Calculated properties

| Crystal | Space group | Theory | Result | expt. |
|---|---|---|---|---|
| CaIn2S4 | P-3m1 | HSE06 hybrid DFT | computed energy gap 1.58 eV | CaIn2S4 (Fd-3m): optical gap = 2.03 eV (powder, direct, hydrothermal microspheres, UV-Vis DRS Tauc plot) |
| orthorhombic lithium manganese(II) phosphate | Cmcm | DFT (PBE) | computed energy gap 2.20 eV | - |
| BaPbBr4 | Pmn21 | r2SCAN+rVV10 | density 5.71 g/cm3; decomposition energy ΔE$_d$ (compound minus competing phases) 2 meV atom⁻¹; cohesive energy 3.68 eV atom⁻¹ | - |
| hexagonal V$_2$OsBe$_3$ | P6$_3$/mmc | r2SCAN meta-GGA | density 7.98 g/cm3; decomposition energy ΔE$_d$ (compound minus competing phases) 225 meV atom⁻¹; cohesive energy 5.04 eV atom⁻¹; total DOS at the Fermi energy 0.72 per eV per atom | - |